Calculated properties

PBEsol gives L10 CoPt [No. 123] a total spin moment of 2.22 μB per formula unit.
HSE06 gives CaAu<sub>2</sub>Cl<sub>4</sub> [No. 140] a magnetic moment of 0.00 μB per formula unit.
r²SCAN+rVV10 gives Y<sub>2</sub>SnSe<sub>5</sub> [No. 11] a total moment μ<sub>tot</sub> of 0.00 μB per formula unit.
r²SCAN gives ScRhF<sub>6</sub> [No. 148] a net magnetic moment of 0.00 μB/formula unit.